Computed values

Calculations on AuAgBaS2 (Cmme) with DFT-PBEsol yield a lowest zone-centre optic mode frequency (negative when imaginary) of 38.13 1/cm.

With hybrid DFT (HSE06), we obtain for Ag3Te6BrCl2 (P1) (at 6 GPa) a calculated energy gap of 0.0 eV.

With PBE0, we obtain for the Ge(Al)–Y(Al) center in AlN an association energy for Ge(Al) (q = +1) + Y(Al) (q = 0) → (Ge(Al)–Y(Al)) (q = +1) (energy cost of separating the pair) of 0.02 eV.

Calculations on InCd3 (Pm-3m) with WC (remark: without LO-TO splitting) yield a highest optical phonon frequency at Γ of 130 1/cm.